Calculated properties

Q: What does BEEF-vdW give for zinc-blende HgSe (F-43m, cubic) (-1% (110) biaxial strain)?
A: The calculated electronic band gap is 0.00 eV.
When unstrained HgSe (F-43m) is measured, the band gap is 0.0 eV (zero-gap material).

Q: What does r²SCAN+rVV10 give for amorphous Al67Li20Ti13 oxide (remark: a learned potential made the glass; this method failed its lab check; its conductivities tend to be low)?
A: The Allen-Feldman thermal conductivity at 300 K is 1.38 W/(m K) and the Dth at 300 K is 0.544 mm²/s.

Q: What does r2SCAN give for a dilute solid solution of copper in monoclinic VZr4N (C2/c, monoclinic)?
A: The enthalpy of solution of Cu is 1.26 eV, the heat of solution of copper at its solubility limit is 1.85 eV, the volume change per Cu solute atom is -9.8 Å³ and the change in heat of solution ΔH_sol on going from the elemental reference to saturation is 0.60 eV.

Task: estimate the r2SCAN result for orthorhombic GaZr (Cmcm, orthorhombic).
Answer: second-order elastic constant C44 62.8 GPa, second-order elastic constant C55 137 GPa and second-order elastic constant C66 70.9 GPa